Calculated properties

## V₂CrMnSi (Cm)
r²SCAN results
bulk modulus: 126 GPa

## Co₂RhAl₃ (P4/mmm)
LDA results
net moment: 0.0 μB per atom

## Y₅InSn₂ (I4/mcm)
r²SCAN results
shear modulus: 37.9 GPa
Young's modulus: 93.3 GPa
Poisson ratio: 0.23
density: 5.70 g/cm³
hydrostatic bulk modulus: 57.2 GPa
universal anisotropy index: 0.77

## Co₂Al₃ (I4/mmm)
rMGGAC results
net moment: 0.2 μB per atom

## (101̄)-oriented double perovskite Sr₂DyRuO₆ surface, top layer O, then O and O, from the bulk band edges
HSE results
remark: 4f levels left out
surface ionization energy: 6.3 eV

## amorphous Ga₀.₄₃Sn₀.₄₂Zn₀.₀₉Al₀.₀₆Ox
r2SCAN+rVV10 results
remark: a learned potential made the glass
harmonic heat capacity (500 K): 0.516 J/(g K)
harmonic heat capacity (600 K): 0.534 J/(g K)

## FeAsP (Pmn2₁), at T = 300 K
r²SCAN results
median free path (heat carriers): 63 nm
median speed (heat carriers): 3.5 km/s
median lifetime (heat carriers): 18 ps

## LaNpO₄(OH)₂ (P1̄)
r2SCAN shifted to the HSE06 gap + spin-orbit coupling results
onset of direct absorption at 1 per μm: 3.13 eV
theoretical onset above band gap: 0.11 eV
onset of direct absorption at 10 per μm: 4.38 eV
direct absorption at 589 nm: 0.00 per μm
efficiency of an ideal solar cell 0.5 μm thick by direct absorption: 2.9 %

## BaLaSb₂Se₆ (P2₁/c), 121Sb Mössbauer spectrum
r2SCAN+rVV10 results
mean isomer shift against InSb: -5.90 mm/s

## La₃U₂O₁₀ (C2/m)
HSE results
theoretical band gap: 2.5 eV

## V₂CP MAX phase
r²SCAN results
vibrational free energy (50 K): 69 meV/atom
vibrational free energy (100 K): 68 meV/atom
vibrational free energy (200 K): 62 meV/atom
vibrational free energy (298 K): 49 meV/atom
vibrational free energy (600 K): -27 meV/atom
vibrational free energy (1000 K): -183 meV/atom

## FeSi₂ (Cmce)
r2SCAN+D4 results
spin moment of Fe: 0.00 μB

## Zr₂ON₂ (P1)
r²SCAN results
electron mass (at 7° from [110]): 0.64 m_e
electron mass (at 13° from [011]): 0.73 m_e
electron mass (at 13° from [101]): 0.86 m_e

## TaCuGe (P4/nmm)
r²SCAN results
density of states within about 0.2 eV of the Fermi level: 0.189 states/eV per atom
Drude plasma energy (mean over directions): 2.707 eV
Drude plasma energy (in the basal plane): 2.662 eV
Drude plasma energy (along c): 2.794 eV
resistivity times mean free path, ρλ (mean over directions): 33.48 10⁻¹⁶ Ω m²
resistivity times mean free path, ρλ (in the basal plane): 33.38 10⁻¹⁶ Ω m²

## Y₅IrS₄ (I4/mmm)
r²SCAN results
wavelength (dip in reflectance): 550 nm
reflectance (dip in reflectance): 24 %

## TaNbO₅ (Pnma)
r²SCAN results
percent change of axes for 1 percent of volume (a): 0.34
percent change of axes for 1 percent of volume (b): 0.21
percent change of axes for 1 percent of volume (c): 0.45